MgV5O10 [P1]
functional: r2SCAN+U
Curie point Tc: 126 K
mean-field estimate of the ordering temperature: 237 K
Curie–Weiss θ: 197 K
energy span of the magnon dispersion: 174 meV
spin-wave exchange stiffness D: 101 meV Å²
exchange constant A: 1.6 pJ/m

nickel tantalate (NiTa2O6) [P-421m]
functional: DFT (PBEsol)
remark: doubtful
conduction-band effective mass: 5.74 m₀